[r²SCAN+rVV10] AuNbSbTe4 [No. 62]: total spin moment = 0.00 μB per formula unit